DFT results

We ran DFT-r2SCAN on the (11-20) face of NiAs-type CoSb (P6_3/mmc, hexagonal) (5.7 Å film) (remark: doubtful) and found that its WF is 4.7 eV.

When MgCdO2 (Cm, monoclinic) is calculated with DFT-r2SCAN, the 46 component of the elastic stiffness tensor in Voigt notation is 13.9 GPa.

When Ge23Si37Te40 glass (at.%) is calculated with r²SCAN+rVV10 (remark: a learned potential made the glass; its conductivities tend to be high), the amorphous limit of thermal conductivity (Cahill–Pohl) at 300 K is 0.39 W/(m·K), the Cahill-Pohl minimum thermal conductivity at high temperature is 0.40 W/(m·K), the longitudinal sound speed cL is 3.18 km s⁻¹ and the transverse sound velocity vt is 1.83 km s⁻¹.

When K3Ca2UO6 (C2/m, monoclinic) (at 600 K) is calculated with r²SCAN+U, the lattice thermal conductivity along the a axis within a single 100 nm grain is 2.1 W/(m·K), the lattice thermal conductivity along the b axis within a single 100 nm grain is 2.0 W/(m·K) and the κL ∥ c (within one 100 nm grain) is 1.6 W/(m·K).

We ran DFT-r2SCAN on BaLu2As2 (I4/mmm) and found that its volume is 29 A^3/atom.

When AlVO4 (Cmcm, orthorhombic) is calculated with AM05, the volume is 11 A^3/atom.

We ran DFT-PBEsol on Mg2In2O5 (R3m, rhombohedral) (+3% uniaxial strain along [0001]) and found that its theoretical band gap is 1.4 eV.

We ran r²SCAN+U shifted to the HSE06 gap on rhombohedral La2NiMnO6 (R-3, rhombohedral) and found that its static refractive index n(0) is 2.38, its ion-clamped dielectric constant is 5.68, its refractive index at 589 nm is 2.53, its long-wavelength refractive-index anisotropy is 0.044, its Δn(589 nm) is 0.047 and its Abbe number Vd is 11.

When Ge23Si7Se70 glass (at.%) is calculated with r²SCAN+D3 (remark: a learned potential made the glass), the energy of formation (E_form) is -0.207 eV per atom.

We ran DFT-HSE06 on the (010) face of Cu2CdGeSe3S (Cm, monoclinic) (top layer CuSe, then CdGeSeS, from the bulk band edges) and found that its surface electron affinity is 4.8 eV.

We ran r²SCAN with HSE06 band edges on a crystalline AuTa/a-ZrO2 gate stack, with 7 interfacial O atoms per nm² (remark: a learned potential made the glass; doubtful) and found that its p-type barrier height is 3.498 eV.

When Al8P2As4BiSb (I-42m) is calculated with DFT-r2SCAN, the D_calc is 3.929 g/cm^3, the average nearest-neighbor distance ⟨dNN⟩ is 2.472 angstrom, the a is 5.769 angstrom, the lattice constant c is 23.07 angstrom and the average Al-site bond length (4 nearest neighbors) is 2.500 angstrom.

We ran DFT-r2SCAN on SrCa2Te3 (P-3m1, trigonal) and found that its hole conductivity effective mass (directional harmonic mean) is 0.360 m0 and its median optical excitation energy is 5.378 eV.

When Y2Co(SO4)2(TeO3)2 (P-1, triclinic) is calculated with r²SCAN+U, the Te 5p orbital occupancy per atom is 1.9, the band center ε_5p − E_VBM of occupied Te states is -4.42 eV, the S 3p orbital occupancy per atom is 1.2, the band center ε_3p − E_VBM of occupied S states is -7.17 eV, the O 2p orbital occupancy per atom is 4.9 and the band center ε_2p − E_VBM of occupied O states is -3.42 eV.

We ran DFT-HSE06 on Al on Zn's site next to N on O's site in InGaZnO4 (P2/m) (an ordered alloy) (remark: Al_Zn–N_O(+5) has rearranged away from the named sites; Al_Zn–N_O(+5) may not be converged; the host may rearrange around Al_Zn–N_O(+5); shallow levels aren't counted) and found that its highest stable charge state is 5 e.

When β′-LiNiPO4 (at 600 K) is calculated with r²SCAN+U, the a-axis lattice thermal conductivity is 4.6 W/(m·K), the κL,b is 4.5 W/(m·K) and the phonon thermal conductivity parallel to c is 4.9 W/(m·K).